Within r²SCAN+rVV10, NaLaTeS (space group No. 166) is found to have a formation energy from the elements of -1.86 eV per atom.
Within PBEsol, YHf2 (space group R-3m) is found to have a ρ(300 K) of 66.9 μΩ·cm.
GdTe2 (space group P4/nmm) was studied in r²SCAN+rVV10, where its highest spin moment in any atom-centred sphere equals 7.05 μ_B.
Within r²SCAN+rVV10, Na2ThPa2Te6 (space group C2/m) is found to have a shortest Pa–Te distance of 3.12 Å, a shortest Th–Te distance of 3.15 Å and a shortest Na–Te distance of 3.18 Å.
F at the O position (F_O) in CaC2O4 (space group No. 53) (4h site at (0, 0.47, 0.18)) was studied in r²SCAN with HSE06 band edges, where its N_unpaired (q = +1) equals 0.00 and its N_unpaired (q = 0) equals 1.
Sc5Hf3N8 (space group No. 166) was studied in r²SCAN, where its ε2^inter(0.5 eV) equals 4.7, its ε2^inter(0.75 eV) equals 1.0, its ε2^inter(1 eV) equals 0.44, its ε2^inter(1.25 eV) equals 0.25, its ε2^inter(1.5 eV) equals 0.19 and its ε2^inter(2 eV) equals 0.10.
Within r²SCAN, ordered Ba0.25Sr0.75ClI (space group No. 107) (with the lattice vectors of BaSr3Cl4Br4) is found to have a calculated band gap of 2.99 eV.
A random alloy of Ba0.5Ca0.5WO4 (space group C2/c) was studied in r²SCAN, where its E_mix equals 25.7 meV/atom, its regular-solution coefficient of the mixing energy equals 0.616 eV per shared site, its volumetric mass density equals 6.26 g/cm^3 and its relative volume deviation from Vegard's law equals 0.4 %.
Within PBEsol, TaGe2 (space group No. 181) (with the lattice vectors of TaSi2) (remark: without LO-TO splitting) is found to have a maximum zone-center phonon frequency (no LO-TO splitting) of 293 cm^-1.
Within HSE06, LuTiGa (space group No. 129) is found to have a min. optical phonon freq. at Γ (imag. as negative) of 83.96 cm^-1.
Within HSE06, ScTiRuO6 (space group No. 163) is found to have a calculated band gap of 2.48 eV.
the Pm-3m SrZrO3(110)/P6_3/mmc CaIn2P2(10-10) heterojunction was studied in r²SCAN+rVV10 with HSE06 band edges, where its barrier height for holes going from SrZrO3 to CaIn2P2 equals -4.37 eV and its barrier height for electrons going from CaIn2P2 to SrZrO3 equals -0.66 eV.
Cs3V5O14 (space group P31m) was studied in r²SCAN, where its average electron effective mass equals 2.20 mₑ.
the P4/nmm PrOBr(001)/Imma Zn2SnO4(010) [spinel (110)] heterojunction was studied in r²SCAN+rVV10 with HSE06 band edges (remark: 4f levels left out), where its barrier height for holes going from PrOBr to Zn2SnO4 equals -1.49 eV and its barrier height for electrons going from Zn2SnO4 to PrOBr equals 1.07 eV.
InSnBr2Cl (space group No. 44) was studied in r²SCAN+rVV10, where its energy above the ground-state hull equals 47 meV/atom, its atomisation energy per atom equals 2.96 eV per atom, its volumetric mass density equals 4.89 g/cm^3 and its SOC-corrected formation energy equals -0.871 eV per atom.
Al2SbSe4 (space group No. 126) was studied in r²SCAN+rVV10 shifted to the HSE06 gap, where its direct absorption edge (α = 1 μm⁻¹) equals 2.76 eV, its calculated offset of the absorption onset above the band gap equals 0.07 eV, its direct absorption edge (α = 10 μm⁻¹) equals 2.84 eV, its direct absorption coefficient at 589 nm equals 0.00 per μm and its ideal solar cell efficiency η (thickness L = 0.5 μm, direct absorption) equals 7.5 %.
Within r²SCAN+rVV10 shifted to the HSE06 gap, BaGa2GeSe6 (space group No. 15) is found to have a calculated offset of the absorption onset above the band gap of 0.19 eV, a direct absorption edge (α = 10 μm⁻¹) of 2.96 eV, a direct absorption coefficient at 589 nm of 0.00 per μm and an ideal solar cell efficiency η (thickness L = 0.5 μm, direct absorption) of 12.1 %.
Cs2KNiF6 (space group No. 139) was studied in r²SCAN+U, where its dω_max/dP equals 8.3 cm-1/GPa, its Grüneisen parameter of the highest-frequency mode equals 0.56, its minimum Grüneisen coefficient of vibrational modes with wavenumbers of at least 50 cm-1 equals 0.53 and its B equals 41 GPa.
Within PET-MAD, harmonic, on a structure that the potential relaxed and DFT didn't, SO (space group P21) is found to have a lowest zone-center optical phonon frequency (MLIP, imaginary shown as negative) of -25 cm^-1, a highest Γ-point phonon frequency without LO-TO splitting (machine-learning potential) of 1337 cm^-1, a phonon ω_min over cell-doubling q (ML potential, < 0 if imaginary) of -25 cm^-1, a largest imaginary phonon frequency from a machine-learning potential (given as negative, 0 if none) of -25 cm^-1 and an upper limit of the phonon spectrum predicted by an ML potential of 1337 cm^-1.
Mg2AgAu9 (space group No. 123) was studied in r²SCAN, where its avg. Bader charge (Mg) equals 1.65 e, its avg. Bader charge (Ag) equals 0.27 e and its avg. Bader charge (Au) equals -0.40 e.
Within HSE06, AgPb2US5 (space group No. 36) is found to have a calculated minimum vertical gap between the valence and conduction bands of 1.64 eV.
Within Stillinger-Weber (force field), ordered Cd0.5Hg0.5S0.75Se0.25 (space group No. 25) is found to have a volume of 25.7 Å³ per atom.
Within r²SCAN, YNiCu2 (space group No. 63) (remark: metallic, and in good metals electrons carry most of the heat) is found to have a ratio of bulk to shear moduli (K/G) of 2.99, a longitudinal sound velocity of 4.62 km/s, a transverse elastic wave velocity vt of 2.22 km/s, an average acoustic velocity of 2.50 km/s, a T_Debye of 298 K and a minimum lattice thermal conductivity of 0.81 W m⁻¹ K⁻¹.
Within r²SCAN, CuIr2Te4 (space group No. 227) is found to have an ε2^inter(0.5 eV) of 13, an ε2^inter(0.75 eV) of 22, an ε2^inter(1 eV) of 19, an ε2^inter(1.25 eV) of 5.5, an ε2^inter(1.5 eV) of 6.5 and an ε2^inter(2 eV) of 14.